Computed values

We ran DFT-r2SCAN on the (100) facet of chiolite (Na5Al3F14) (terminated by a half-occupied layer of F over 2 Na) and found that its height of occupied surface states above the valence-band maximum (VBM) is 0.47 eV and its average surface stress (f_xx + f_yy)/2 (positive in tension) is -0.2 N/m.

We ran DFT-r2SCAN on the (010) facet of orthorhombic MgSnN2 (space group Pna21, orthorhombic) (terminated by MgSnN2 over MgSnN2, pattern: 1 of 2 that end so) and found that its height of occupied surface states above the valence-band maximum (VBM) is 0.28 eV and its average surface stress (f_xx + f_yy)/2 (positive in tension) is -0.5 N/m.

We ran DFT-r2SCAN on the (010) facet of orthorhombic Ir2S3 (space group Pbcn, orthorhombic) (terminated by S over 2 S) and found that its height of occupied surface states above the valence-band maximum (VBM) is 0.40 eV, its E_CBM − E_SS (lowest unoccupied surface state) is 0.45 eV and its average surface stress (f_xx + f_yy)/2 (positive in tension) is 1.6 N/m.

We ran DFT-r2SCAN on the (01-12) facet of rhombohedral GaAlO3 (space group R32, rhombohedral) (terminated by 2 O over GaAl) and found that its height of occupied surface states above the valence-band maximum (VBM) is 0.47 eV, its E_CBM − E_SS (lowest unoccupied surface state) is 0.54 eV and its average surface stress (f_xx + f_yy)/2 (positive in tension) is 0.8 N/m.

We ran DFT-r2SCAN on the (10-10) facet of hexagonal perovskite Ba3CaRu2O9 (terminated by a half-occupied layer of Ba2Ca2 over O) and found that its height of occupied surface states above the valence-band maximum (VBM) is 0.22 eV, its E_CBM − E_SS (lowest unoccupied surface state) is 0.17 eV and its average surface stress (f_xx + f_yy)/2 (positive in tension) is 0.9 N/m.

We ran r2SCAN+rVV10 on the (111) facet of tetragonal Cs2PtCl4 (space group P4/mmm, tetragonal) (terminated by Cl over Cs2PtCl2) and found that its height of occupied surface states above the valence-band maximum (VBM) is 0.25 eV and its average surface stress (f_xx + f_yy)/2 (positive in tension) is 0.1 N/m.